compound, space group, functional, result
La-4310, Cmce, AM05, cell volume (Z = 4) 797.6 Å³
NiCo5Mn4, P4/mmm, PET-OMat-S (machine-learned potential), cell volume (Z = 1) 114.7 Å³; volume per atom 11.47 Å³
Ti2NiAl, I4/mmm, r²SCAN, cell volume 233.1 Å³; number of formula units Z 4
VZrCa2O6, P2_1/c, r²SCAN+U, cell volume (Z = 2) 236.8 Å³
Mg6SnSiO2, P4/mmm, SevenNet-l3i5 (machine-learned potential), cell volume 155.5 Å³; number of formula units Z 1
Mo3WS3Se5, P3m1, PBE+D3(BJ), cell volume 225.4 Å³; number of formula units Z 1
ZnAuZr6, Pm-3, PET-OMat-S (machine-learned potential), cell volume 167.8 Å³; number of formula units Z 1
CoFe3Nb2, R-3m, MACE-MPA-0 (machine-learned potential), "cell volume (hexagonal axes, Z = 3) 237.4 Å³"
SnAuAs, C2, r²SCAN, cell volume 302.2 Å³; number of atoms in the cell 12
Zn3MgSe2STe, Pm, PET-MAD-S 1.6 (machine-learned potential), cell volume 193.4 Å³; number of formula units Z 1
BiSr2H2, I4/mmm, PBEsol, cell volume (Z = 2) 226.4 Å³; volume per atom 22.64 Å³
Bi3Ga3Te4Se2, P-1, N12, cell volume 346.8 Å³; number of formula units Z 1; volume per atom 28.90 Å³